DFT results

At the r2SCAN+rVV10 level, Pd7Bi8 (P-3m1) shows a cell volume V of 348.3 Å³ and a number of formula units Z of 1. At the r²SCAN level, Y2ThRu6 (C2/m) shows a volume of the unit cell of 1295 Å³ and a number of formula units Z of 8. At the r²SCAN level, BaSrHf2O6 (Cmmm) shows a cell volume (20 atoms) of 284.4 Å³. According to OFR2, Zr2TiGe2 (P4/mbm) has a unit cell volume (Z = 2) of 181.4 Å³. At the r²SCAN level, NaCoCrSe3 (P21/m) shows a cell volume V of 250.2 Å³ and a number of formula units Z of 2. At the PET-OMAD-S (machine-learned potential) level, Ti2V3C4 (C2/m) shows a volume of the unit cell (Z = 2) of 181.1 Å³ and a volume per atom of 10.06 Å³. At the r²SCAN level, Zn2SnSeS3 (Cm) shows a volume of the unit cell of 327.0 Å³ and a number of formula units Z of 2. According to r2SCAN+rVV10, Cs2CaBr4 (I4/mmm) has a cell volume V of 563.9 Å³ and a number of atoms in the cell of 14. According to r²SCAN, MgH2 (Pn-3m) has a unit-cell volume (6 atoms) of 74.40 Å³ and a volume per atom of 12.40 Å³. According to r²SCAN, Li2BiNbO6 (P4/m) has a volume of the unit cell of 120.3 Å³ and a number of formula units Z of 1. At the GGA-PBEsol level, NiCu3 (P-6m2) shows a volume of the conventional unit cell (4 atoms) of 44.14 Å³. According to HSE06, Rh3P2 (P-4m2) has a volume of the conventional unit cell (Z = 1) of 67.94 Å³.